First-principles data

Q: What does r²SCAN give for Ca2CoNbO6 [P2_1/c]?
A: The unit cell volume (20 atoms) is 219.8 Å³ and the volume per atom is 10.99 Å³.